Computed values

crystal & symmetry & system & theory & result \\
\hline
Cs4Na3LiSe4 & I-42m & - & r2SCAN meta-GGA & hole effective mass (harmonic mean over directions) 1.149 m_0; maximum phonon frequency at Γ (simulation cell) 257.2 cm⁻¹; mixing energy relative to CsNaSe and CsLiSe in the P4/nmm structure 8.960 meV atom⁻¹ \\
Ca4Pt3Cu & Pmm2 & - & r2SCAN meta-GGA & absorption cross section per particle volume (C_abs/V) for a small sphere immersed in water, 400 to 700 nm 18 μm²/μm³; absorption cross section per particle volume (C_abs/V) for a small sphere immersed in water, 700 to 1350 nm 6.2 μm²/μm³ \\
SrCu6Sb2 & P4/mmm & - & r2SCAN meta-GGA & absorption cross section per particle volume (C_abs/V) for a small sphere immersed in water, 400 to 700 nm 22 μm²/μm³; absorption cross section per particle volume (C_abs/V) for a small sphere immersed in water, 700 to 1350 nm 9.0 μm²/μm³ \\
Sr2BiNbO6 & P4mm & - & r²SCAN shifted to the HSE06 gap+SOC & RI at 589 nm (polarization ⊥ c) 2.22; refractive index along the c axis at 589 nm 2.40 \\
Na2AlGaS4 & I-42m & - & WC & lowest optical-branch frequency at the BZ center (negative for an imaginary mode) 81.55 cm⁻¹ \\
trigonal MgCl2(0001)/rhombohedral Sb2Te2Se(0001) heterojunction & - & - & r²SCAN+rVV10 with HSE06 band edges & valence band offset of MgCl2 with respect to Sb2Te2Se -4.25 eV; conduction band offset of MgCl2 with respect to Sb2Te2Se 2.54 eV \\
SrPdWO6 & P312 & - & r2SCAN meta-GGA & wavenumber of the most intense infrared band 480 cm⁻¹; highest infrared intensity among the vibrational modes 5272 km/mol; total infrared absorption intensity 8266 km/mol; highest LO frequency of the IR-active modes 698 cm⁻¹ \\
Na2S4O6·2H2O & C2 & - & r2SCAN meta-GGA & shortest H–O distance 0.97 Å; shortest S–O distance 1.46 Å; minimum S–S interatomic distance 2.01 Å; shortest Na–O distance 2.34 Å \\
Nb2SeO6 & C2 & without spin polarization & r²SCAN+rVV10 & average volume per atom 13.5 Å³/atom \\
BaTe2O6 & Cmcm & self-trapped electron & r2SCAN meta-GGA & energy gain upon self-trapping 0.53 eV; energy level below the conduction band minimum 1.75 eV; lattice distortion energy 1.22 eV; activation energy for hopping 0.21 eV \\
BaIrO5 & P-1 & - & r2SCAN meta-GGA & shortest Ir–O distance 1.79 Å; shortest Ba–O distance 2.75 Å \\
TaNiGa2 & P4/mmm & - & r2SCAN meta-GGA & average volume per atom 14.2 Å³/atom \\